Simulation summary

When CuCo4InSe8 (F-43m, no. 216) is calculated with DFT-r2SCAN, the c_v at 298 K is 0.309 J/g·K.
We ran DFT-PBEsol on Au on the Mg site (next to 4 Ag and 2 Mg) in Sr2Mg3Ag2 (C2/m, no. 12) (1/12 substitution) and found that its average DOS within approximately ±0.4 eV of the Fermi level is 0.532 states/eV per atom.
We ran DFT-r2SCAN on TiNbCo (Cmcm, no. 63) and found that its EFG V_zz (Ti) is 0.62 ×10²¹ V/m², its quadrupole asymmetry parameter for titanium is 0.86, its magnitude of e²qQ/h at the Ti site is 3.72 MHz, its position of the highest-frequency peak in the titanium NQR spectrum is 0.734 MHz, its EFG V_zz (Nb) is 0.92 ×10²¹ V/m² and its quadrupole asymmetry parameter for niobium is 0.51.
We ran DFT-r2SCAN on Cu2NiAl (P4/mmm) and found that its imaginary part of the interband dielectric function at 3 eV is 12 and its imaginary part of the interband dielectric function at 5 eV is 7.5.
When VMn3Ru4 (Pmmm) is calculated with DFT-r2SCAN, the bare conduction-electron plasma energy E_p is 4.53 eV, the lowest principal unscreened plasma frequency is 4.21 eV, the lowest bulk plasmon energy is 9.87 eV, the solar absorptance at zero transmittance is 37 %, the visible light transmittance of a 10 nm film is 11 % and the hyperbolic bandwidth is 0.00 eV.
We ran DFT-r2SCAN on WSiO5 (C2/c, no. 15) and found that its slope of E_g versus pressure is 17.8 meV/GPa, its theoretical dE_g/d ln V is -0.86 eV, its theoretical a_V (lowest direct gap) is -0.86 eV and its incompressibility K is 48.5 GPa.
When Y3Mg3RhCu2 (P-62m) is calculated with DFT-r2SCAN (remark: metallic, and in good metals electrons carry most of the heat), the K/μ is 3.65, the longitudinal wave speed c_L is 4.33 km s⁻¹, the shear wave velocity is 1.94 km s⁻¹, the average sound velocity is 2.19 km s⁻¹, the θ_Debye is 235 K and the amorphous limit of the lattice thermal conductivity is 0.60 W/(m K).
When antimony-121 Mössbauer spectra of La2Ir3ZnSb4 (P-4m2, no. 115) is calculated with DFT-r2SCAN, the mean isomer shift δ with respect to InSb is 1.97 mm/s.